Compound; Symmetry; Case; Theory; Remark; Formation energy for E_F in the middle of the band gap [eV]
monoclinic HfMg2O4; C2/m, No. 12; lithium replacing magnesium, growth conditions most conducive to defect formation; r2SCAN with HSE06 band edges; further charges may be stable; -0.01
zinc-blende InAs; F-43m; interstitial As, in the growth that favours it most; r2SCAN+rVV10 with HSE06 band edges; -; 2.53
half-Heusler PdSbY; -; selenium replacing antimony, growth conditions most conducive to defect formation; r2SCAN with HSE06 band edges; -; 1.44
trigonal CuTe2Y; P3m1, No. 156; nitrogen replacing tellurium, growth environment in which the defect forms most readily, lattice site 1b (1/3, 2/3, 0.75); r2SCAN+rVV10 with HSE06 band edges; -; 1.13
SrSnV2O8; C2/c; O vacancy, site 8f at 0.23 0.23 0.21, in the growth that favours it most; r2SCAN with HSE06 band edges; -; 1.25
trigonal CHf2N4; P-3m1, No. 164; interstitial copper, growth conditions most conducive to defect formation; r2SCAN with HSE06 band edges; -; 2.76
hexagonal tungsten disilicide; -; phosphorus replacing silicon, growth conditions most conducive to defect formation; r2SCAN with HSE06 band edges; further charges may be stable; 1.46
Cu2CdGeSe4; Pmn21; N on Se's site, site 2a at 0 0.7 0.36, in the growth that favours it most; r2SCAN with HSE06 band edges; -; 2.68
corundum-type indium sesquioxide; -; magnesium replacing indium, growth conditions most conducive to defect formation; r2SCAN with HSE06 band edges; further charges may be stable; 1.63
monoclinic BaP2; P21/c, No. 14; vacancy on the barium sublattice, 2a site, fractional coordinates 0, 0, 0, growth limit where the defect forms most readily; r2SCAN+rVV10 with HSE06 band edges; -; 1.41
beta-tin tetraborate; -; vacancy on the boron sublattice, 4b (0.25 0.82 0.91), allowed μ_i giving the lowest defect E_form; r2SCAN with HSE06 band edges; further charges may be stable; 0.85
rhombohedral zirconium(IV) sulfide; R-3m, No. 166; native zirconium interstitial, growth conditions most conducive to defect formation; r2SCAN+rVV10 with HSE06 band edges; "further charges may be stable; Its formation energy is below zero at every Fermi level, so either the crystal takes up this defect in bulk, or a competing phase that would limit it isn't listed"; -3.62
tetragonal Ag2SiTe4Zn; I-4, No. 82; fluorine replacing tellurium, growth conditions most conducive to defect formation; r2SCAN+rVV10 with HSE06 band edges; -; 2.06
monoclinic gallia; -; interstitial silver, growth conditions most conducive to defect formation; r2SCAN with HSE06 band edges; -; 3.77
monoclinic ordered SrSe0.2S0.8; C2/m, No. 12; native strontium interstitial, growth conditions most conducive to defect formation; r2SCAN+rVV10 with HSE06 band edges; further charges may be stable; 1.99
orthorhombic ordered Ba0.25Sr0.75O; Cmmm, No. 65; strontium on the barium site, growth conditions most conducive to defect formation; r2SCAN with HSE06 band edges; Its formation energy is below zero at every Fermi level, so either the crystal takes up this defect in bulk, or a competing phase that would limit it isn't listed; -0.36